When Hf2ZrB6 (P6/mmm) is calculated with r²SCAN, the energy above hull (E_hull) is 0.0 meV per atom, the E_coh per atom is 7.24 eV/atom, the N(EF) is 0.09 per eV per atom, the band-structure Sommerfeld coefficient γ_band is 1.89 mJ/(mol K²), the density is 9.45 g/cc and the energy of formation including the spin-orbit interaction is -1.068 eV/atom.
We ran r²SCAN on NiGeP3 (Cc) and found that its energy above hull (E_hull) is 56 meV per atom, its E_coh per atom is 3.95 eV/atom, its N(EF) is 0.31 per eV per atom, its band-structure Sommerfeld coefficient γ_band is 3.70 mJ/(mol K²) and its density is 4.66 g/cc.
When Si0.65Al0.21Zr0.14O0.74N0.77 glass is calculated with r2SCAN+rVV10 (remark: a learned potential made the glass), the vibrational contribution to the entropy at room temperature is 1.50 k_B per atom and the phonon zero-point energy is 100 meV per atom.
We ran PBEsol+DMFT on V2InN (R3m) and found that its linear specific heat coefficient γ is 10.324 mJ/(mol K²).
When Ge37Te50Se13 glass is calculated with r2SCAN+rVV10 (remark: a learned potential made the glass), the vibrational contribution to the entropy at room temperature is 5.44 k_B per atom and the phonon zero-point energy is 21.9 meV per atom.
We ran PBEsol+DMFT on PdNb2Se6 (C2/m) (-1.5% (100) biaxial strain) and found that its linear specific heat coefficient γ is 5.004 mJ/(mol K²).
When Pd3Si (Pm-3m) is calculated with PBEsol+DMFT, the linear specific heat coefficient γ is 1.592 mJ/(mol K²).
When RbLiPaTe4 (P21/m) is calculated with r2SCAN+rVV10, the energy above hull (E_hull) is 57 meV per atom, the E_coh per atom is 3.78 eV/atom, the N(EF) is 0.15 per eV per atom, the band-structure Sommerfeld coefficient γ_band is 2.52 mJ/(mol K²), the density is 6.09 g/cc and the energy of formation including the spin-orbit interaction is -1.030 eV/atom.
When La2Zr2O5S2 (I4/mmm) is calculated with r²SCAN, the vibrational entropy at 50 K is 18 J/(mol K), the vibrational entropy at 100 K is 68 J/(mol K), the vibrational entropy at 200 K is 176 J/(mol K), the vibrational entropy at 298 K is 262 J/(mol K), the vibrational entropy at 600 K is 434 J/(mol K) and the vibrational entropy at 1000 K is 571 J/(mol K).
We ran r2SCAN+rVV10 on BSe (R-3m) and found that its heat capacity Cv at 50 K is 5.4 J/(mol K), its heat capacity Cv at 100 K is 15.4 J/(mol K), its heat capacity Cv at 200 K is 28.0 J/(mol K), its heat capacity Cv at 298 K is 35.6 J/(mol K), its heat capacity Cv at 600 K is 45.0 J/(mol K) and its heat capacity Cv at 1000 K is 48.0 J/(mol K).
We ran r²SCAN on Sc6CoSn2 (P-62m) and found that its energy above hull (E_hull) is 27 meV per atom, its E_coh per atom is 4.42 eV/atom, its N(EF) is 0.77 per eV per atom, its band-structure Sommerfeld coefficient γ_band is 16.38 mJ/(mol K²), its density is 4.76 g/cc and its energy of formation including the spin-orbit interaction is -0.491 eV/atom.
When glassy W55B40Ta5 is calculated with r²SCAN (remark: a learned potential made the glass), the vibrational contribution to the entropy at room temperature is 3.04 k_B per atom and the phonon zero-point energy is 57.8 meV per atom.